First-principles data

According to r2SCAN+U, Cr14La14O39 (C2) has a bulk modulus of 168 GPa.

According to r2SCAN+rVV10, a film of orthorhombic Ba2ZnSb2(010) on monoclinic BiVO4(010) has a work of separation of 1.05 J/m², a shortest distance across of 2.64 Å and an interface dipole of -2.13 eV.

According to r2SCAN, PtLaSi2 (Cmcm) has a vibrational free energy (50 K) of 36 meV/atom, a vibrational free energy (100 K) of 32 meV/atom, a vibrational free energy (200 K) of 15 meV/atom, a vibrational free energy (298 K) of -12 meV/atom, a vibrational free energy (600 K) of -138 meV/atom and a vibrational free energy (1000 K) of -365 meV/atom.

According to r2SCAN, Ca2PdAg6 (C2/m) has a colour CIELAB (L*) of 88, a colour CIELAB (a*) of -1, a colour CIELAB (b*) of 14 and a colour CIELAB (C*) of 14.

At the PBEsol+DMFT at 600 K, paramagnetic level, Nb2BaNaO6 (P4/mmm) shows a mass enhancement by DMFT of 1.15, an electronic heat capacity coefficient γ by DMFT, per formula unit of 6.2 mJ/(mol K²), a largest instantaneous local moment along one axis by DMFT of 1.42 μB, a paramagnet's largest lasting local moment along one axis by DMFT of 0.11 μB and a paramagnet's gap by DMFT of 0.0 eV.

At the r2SCAN level, Cm(CO3)2 (Cc) shows a site moments (Cm) of 6.37 μB.

According to r2SCAN+U, NiNa4F6 (R-3c) has an energy above hull of 36 meV/atom and a density of 3.32 g/cm³.

According to vdW-DF-C09, CdBa2O3 (I4/mmm) (on the lattice of Sr2CdO3) (remark: doubtful) has a hole mass (harmonic mean over directions) of 1.494 m_e.